HSE06+D3(BJ) run on Si3GeTe4I4 (P1), -2.25% biaxial strain in the (010) plane, other dimensions held finished: computed band gap Eg = 1.32 eV
HSE06 hybrid DFT run on CsLa3CCl6 (C2/m) finished: computed band gap Eg = 0.69 eV
HSE06 hybrid DFT run on CoFeMn2C4 (C2, No. 5) finished: computed band gap Eg = 0.00 eV
r2SCAN meta-GGA run on TaS2, 2D form finished: computed band gap Eg = 0.00 eV
HSE06 hybrid DFT run on Y8MgCd3Se16 (P-4m2) finished: computed band gap Eg = 1.63 eV
r2SCAN meta-GGA run on Ti2Ba3O7 (Fmm2, No. 42) finished: computed band gap Eg = 2.77 eV
r2SCAN+rVV10 run on FeCo2Se4 (C2/m, No. 12) finished: computed band gap Eg = 0.00 eV
HSE06@PBE run on HgKSe (C2/m, No. 12) finished: computed band gap Eg = 1.26 eV
AM05 run on Ni4CaGeP2 (P4/mmm, No. 123) finished: computed band gap Eg = 0.00 eV
r2SCAN0 run on InLa4SbS9 (P4_12_12, No. 92) finished: computed band gap Eg = 4.17 eV [experimental value: optical gap 2.07 eV]
r2SCAN meta-GGA run on Ni5CoSe8 (F-43m) finished: computed band gap Eg = 0.00 eV
vdW-DF2 run on Mo4VNb (P2_1/m, No. 11) finished: computed band gap Eg = 0.00 eV